Simulation summary

r2SCAN gives magnesium protactinium sulfide (MgPa8S17) (space group C2/m, #12) a net magnetic moment of 8.00 μB/formula unit.
r2SCAN+rVV10 gives RbB4CN3 (space group P-6m2, #187) a net magnetic moment of 0.00 μB/formula unit.
PBE gives calcium copper titanium oxide (CaCu3Ti4O12) (space group Im-3, #204) (remark: other calculations of this phase find no net moment) a net magnetic moment of 3.0 μB/formula unit.
r2SCAN+U predicts that calcium chromium oxide (Ca2Cr2O7) (space group C2/m, #12) has a net magnetic moment of 0.00 μB/formula unit.